r²SCAN predicts that NbMo$_3$B$_4$ (Amm2, no. 38) has a single-crystal elastic constant C11 of 565 GPa, a single-crystal elastic constant C12 of 186 GPa, a single-crystal elastic constant C13 of 200 GPa, a single-crystal elastic constant C22 of 530 GPa, a single-crystal elastic constant C23 of 197 GPa and a single-crystal elastic constant C33 of 529 GPa.

r²SCAN gives BaZn$_3$ (Pmmn, no. 59) a single-crystal elastic constant C11 of 95.3 GPa, a single-crystal elastic constant C12 of 23.0 GPa, a single-crystal elastic constant C13 of 20.3 GPa, a single-crystal elastic constant C22 of 50.4 GPa, a single-crystal elastic constant C23 of 34.5 GPa and a single-crystal elastic constant C33 of 69.4 GPa.